| crystal | space group | theory | remark | result |
|---|---|---|---|---|
| tetragonal Ba2FeSnO6 | I4/mmm | r2SCAN+U | - | volume of the unit cell 267.2 Å³; number of formula units Z 2 |
| tetragonal ordered In0.5Ga0.5Bi | P-4m2 | SevenNet-l3i5 (machine-learned potential) | - | unit cell volume (4 atoms) 146.2 Å³; volume per atom 36.54 Å³ |
| orthorhombic Ga3AsTe2Se | Pmm2 | r2SCAN+rVV10 | - | cell volume V 189.6 Å³; number of formula units Z 1; volume per atom 27.09 Å³ |
| tetragonal MnPd3Ni4 | I4/mmm | PBEsol | - | unit cell volume (Z = 2) 197.4 Å³ |
| InAl5P2As4 | P3m1 | PBEsol | - | unit-cell volume 274.5 Å³; number of formula units Z 1; volume per atom 22.88 Å³ |
| monoclinic Rb2K3NaF6 | C2 | HSE06 | - | unit cell volume (Z = 2) 492.6 Å³; volume per atom 20.52 Å³ |
| trigonal Co2Ni3Cu | P-3m1 | r2SCAN | - | cell volume V 129.0 Å³; number of atoms in the cell 12; volume per atom 10.75 Å³ |
| Au3SnSb2 | Fmmm | optB88-vdW | - | cell volume (24 atoms) 587.2 Å³ |
| monoclinic sodium nickel oxide | C2/m | r2SCAN+U | - | cell volume V 237.4 Å³; number of formula units Z 6; volume per atom 9.890 Å³ |
| Zn4SnSiO8 | F-43m | optB86b-vdW | - | unit cell volume 607.3 Å³; number of formula units Z 4; volume per atom 10.84 Å³ |
| orthorhombic Ca3GeS | Pnma | PBEsol | - | volume of the conventional unit cell 537.8 Å³; number of formula units Z 4 |
| orthorhombic Y6Al2Bi | Immm | r2SCAN | - | conventional cell volume 1035 Å³; number of atoms in the cell 36 |
| rhombohedral ordered In0.5Al0.5P0.75As0.25 | R3m | HSE06 | - | conventional cell volume (hexagonal axes) 567.1 Å³; number of atoms in the cell 24 |
| trigonal LaMgCu2Ga2 | P-3m1 | r2SCAN | - | unit cell volume (Z = 1) 113.0 Å³ |
| tetragonal CaZnHf2O6 | P4/mmm | MACE-MPA-0 (machine-learned potential) | - | conventional cell volume 136.3 Å³; number of atoms in the cell 10 |
| MnFe2O4 | P-1 | r2SCAN+U | - | unit cell volume 152.2 Å³; number of atoms in the cell 14; volume per atom 10.87 Å³ |
| monoclinic Sn3S2I2 | C2/m | HSEsol | - | cell volume (Z = 2) 460.5 Å³ |
| hexagonal WNiP2 | P6_3/mmc | r2SCAN | - | volume of the conventional unit cell 107.4 Å³; number of formula units Z 2; volume per atom 13.43 Å³ |
| monoclinic Sc4GeSe2S | P2/m | MACE-MPA-0 (machine-learned potential) | - | unit cell volume (8 atoms) 159.5 Å³ |
| BaAu2 | P6/mmm | PBEsol | doubtful | conventional cell volume (3 atoms) 81.50 Å³ |
| rhombohedral AgGaOS | R3m | PBE | - | volume of the conventional unit cell (hexagonal axes) 179.4 Å³; number of atoms in the cell 12 |
| triclinic Cs2Au2HfSe3S | P1 | PET-OMAD-S (machine-learned potential) | - | conventional cell volume 261.0 Å³; number of atoms in the cell 9 |
| monoclinic Cu2CdSiTe3S | Pc | SevenNet-l3i5+D3(BJ) (machine-learned potential) | - | conventional cell volume 400.0 Å³; number of atoms in the cell 16; volume per atom 25.00 Å³ |
| RuAgO3 | Fd-3m | PET-OMAD-S (machine-learned potential) | - | unit-cell volume (80 atoms) 990.6 Å³ |
| HfZr2TiS8 | P-42m | PBE | - | unit-cell volume 242.0 Å³; number of formula units Z 1 |
| cubic YbPt3 | Pm-3m | HSE12s | - | unit-cell volume 68.23 Å³; number of formula units Z 1 |
| hexagonal SrMgAl4 | P6/mmm | PBEsol | - | unit cell volume (6 atoms) 131.7 Å³ |
| monoclinic TiPtO4 | C2/m | SCAN+rVV10 | - | unit cell volume (12 atoms) 138.5 Å³; volume per atom 11.55 Å³ |
| pyrite-type lead dioxide | - | AM05 | - | cell volume 156.0 Å³; number of atoms in the cell 12 |
| cubic Co3Te4 | Fd-3m | SevenNet-l3i5 (machine-learned potential) | - | cell volume 1190 Å³; number of atoms in the cell 56; volume per atom 21.25 Å³ |
| monoclinic GaAl3As2BiSb | Cm | PET-OMAD-S (machine-learned potential) | - | unit cell volume (16 atoms) 422.1 Å³; volume per atom 26.38 Å³ |
| Y2InN | R-3m | r2SCAN | - | cell volume V (hexagonal axes) 253.7 Å³; number of atoms in the cell 12 |